formula & symmetry & theory & remark & result \\
\hline
BaIrGe & P4/nmm, no. 129 & r2SCAN & - & unit cell volume 173.9 Å³; number of atoms in the cell 6; volume per atom 28.99 Å³ \\
VIn2Ga & P4_2/mnm, no. 136 & PBE & - & unit-cell volume 353.9 Å³; number of atoms in the cell 16; volume per atom 22.12 Å³ \\
HfCoNi2Si4 & Pm, no. 6 & PBEsol & - & unit cell volume 102.8 Å³; number of formula units Z 1; volume per atom 12.84 Å³ \\
W2NiB2 & I4/mmm, no. 139 & r2SCAN & - & unit cell volume 113.3 Å³; number of formula units Z 2 \\
RuPt6Zn & P4/mmm & r2SCAN & - & cell volume (Z = 1) 119.8 Å³; volume per atom 14.97 Å³ \\
Mo3S4Te2 & P-3m1 & rev-vdW-DF2 & - & conventional cell volume (9 atoms) 180.2 Å³ \\
B2 TiRu & Pm-3m, no. 221 & LDA & - & unit-cell volume 27.54 Å³; number of atoms in the cell 2 \\
TaNb3Mo4 & P2/m, no. 10 & LDA & - & conventional cell volume 128.4 Å³; number of formula units Z 1 \\
CdZnTe2 & Pmc2_1, no. 26 & Stillinger-Weber (force field) & - & cell volume V 248.5 Å³; number of formula units Z 2 \\
Sc5Ag4Li & P4/mmm, no. 123 & HSE06 & - & unit-cell volume 203.8 Å³; number of formula units Z 1 \\
rock-salt NbC & Fm-3m & r²SCAN+SOC & - & cell volume V 90.02 Å³; number of formula units Z 4 \\
AlTaO4 & Pc & MACE-MPA-0 (machine-learned potential) & doubtful: it relaxed to a cell whose proportions differ from the given one's by over 8% & unit-cell volume 125.0 Å³; number of formula units Z 2 \\
Ta3B4 & Immm, no. 71 & PBEsol & - & volume of the conventional unit cell 143.0 Å³; number of atoms in the cell 14 \\
CaLaAgSSe2 & Cmcm, no. 63 & WC & - & cell volume V 579.4 Å³; number of atoms in the cell 24 \\
MgIrGe & Pnma, no. 62 & r2SCAN & - & cell volume V 195.8 Å³; number of atoms in the cell 12 \\
In2NP & Pmn2_1, no. 31 & PBE+D3(BJ) & - & unit cell volume 162.5 Å³; number of formula units Z 2 \\